formula; space group; method; result
Al2B2N3As; Pmm2; rev-vdW-DF2; unit cell volume (8 atoms) 97.54 Å³
TiMo3; #123; r²SCAN; unit cell volume (4 atoms) 62.61 Å³